First-principles data

* tetragonal TlS (space group I4/mcm): self-consistent phonons (a learned potential corrected by r²SCAN+rVV10, on DFT's structure as the potential relaxed it when warm) vibrational entropy at 600 K by SCPH in a potential corrected to r2SCAN 123.8 J/(mol K), vibrational free energy at 600 K by SCPH in a potential corrected to r2SCAN -229.7 meV per atom, anharmonicity σ at 600 K by SCPH in a potential corrected to r2SCAN+rVV10 0.402